Computed values

Task: estimate the DFT-r2SCAN result for CaIr2P2 in P3221.
Answer: E(VB) − E(VB−1) 0.23 eV

Q: What does DFT-HSE06 give for CaSn2Se3 in Immm?
A: The theoretical min. direct gap is 1.031 eV and the directional harmonic mean hole mass ⟨1/mh*⟩⁻¹ is 0.150 m_0.

Q: What does r2SCAN+rVV10 give for HfTe3 in P21/m?
A: The resistivity × MFP, worst axis is 321 ×10⁻¹⁶ Ω m².

Task: estimate the DFT-HSE06 result for ordered Cd0.5Hg0.5Se(010) surface in Cm, No. 8 (8.7 Å film).
Answer: VBM depth below vacuum 6.0 eV

Task: estimate the DFT-r2SCAN result for Ca4MnN4 in P-1, No. 2.
Answer: paramagnetic Curie temperature θp -23 K

Q: What does optB88-vdW give for Ta2WGe3Si3 in C2, No. 5?
A: The N(E) within ~0.4 eV of EF is 0.301 states/eV per atom.

Q: What does r2SCAN + spin-orbit coupling give for holes in LaB3O6 in C2/c?
A: The thermopower at 900 K for a doping level of 1e+18 cm⁻³ is 810 μV/K, the thermopower at 900 K for a doping level of 1e+19 cm⁻³ is 611 μV/K, the thermopower at 900 K for a doping level of 1e+20 cm⁻³ is 412 μV/K and the thermopower at 900 K for a doping level of 1e+21 cm⁻³ is 212 μV/K.

Q: What does DFT-HSE06 give for interstitial H (H_i) in galena (lead(II) sulfide) in Fm-3m, No. 225?
A: The (0/+) defect level above the top of the valence band is 0.81 eV and the (0/+) defect level below the bottom of the conduction band is 0.00 eV.